Simulation summary

crystal, symmetry, functional, result
BaAuSi, "P6̄m2, #187", HSE, unit cell volume (Z = 1) 81.85 Å³
ordered In₁.₅Al₀.₅P, "Ibam, #72", r2SCAN+SOC, cell volume V (24 atoms) 571.0 Å³; volume per atom 23.79 Å³
TiSi, "Cmmm, #65", vdW-DF2, unit cell volume 62.61 Å³; number of atoms in the cell 4
Mn₃CrPt₁₂, "Im3̄m, #229", r²SCAN, unit cell volume 477.3 Å³; number of formula units Z 2
AgAuCl₄, "C2/c, #15", r2SCAN+D3(BJ), volume of the unit cell 582.5 Å³; number of formula units Z 4
Ag2ZnSnS3Te, Cm, HSE, volume of the conventional unit cell 403.5 Å³; number of formula units Z 2
IrCoSi, "P4/nmm, #129", LDA, cell volume V (Z = 2) 71.63 Å³
CsCl-type IrGa, -, r2SCAN+rVV10, conventional cell volume 27.57 Å³; number of atoms in the cell 2